DFT results

## W2Ta3 in I4/mmm, tetragonal
HSE06 hybrid DFT results
elastic stiffness constant C33: 340.1 GPa
elastic stiffness constant C44: 38.65 GPa
Poisson's ratio (Hill): 0.408
speed of sound (longitudinal, polycrystalline): 4.151 km s⁻¹
polycrystalline transverse sound velocity: 1.633 km s⁻¹
elastic-constant Debye temperature T_D: 214.0 K
experimental value: Ta0.60W0.40 (alloy, A2 (bcc), Im-3m): Debye temperature = 291 K (calorimetric, low-temperature limit)

## NaNO2 in Imm2
BEEF-vdW results
elastic stiffness constant C33: 58.9 GPa
elastic stiffness constant C44: 13.3 GPa
elastic stiffness constant C66: 9.7 GPa

## Pt2MgBaSi in I-4m2, tetragonal
DFT (PBEsol) results
elastic stiffness constant C33: 117.9 GPa
elastic stiffness constant C44: 35.23 GPa
Drude plasma energy ħω_p averaged over directions: 4.639 eV
in-plane Drude plasma frequency: 5.143 eV
free-carrier plasma energy in the c direction: 3.416 eV
bulk resistivity × MFP, directional mean: 13.14 10⁻¹⁶ Ω m²

## AlCuRu4Mo2 in R-3m, rhombohedral
DFT (PBEsol) results
elastic stiffness constant C33: 445.3 GPa
elastic stiffness constant C44: 87.52 GPa
Poisson's ratio (Hill): 0.346
speed of sound (longitudinal, polycrystalline): 6.207 km s⁻¹
polycrystalline transverse sound velocity: 3.013 km s⁻¹
elastic-constant Debye temperature T_D: 421.6 K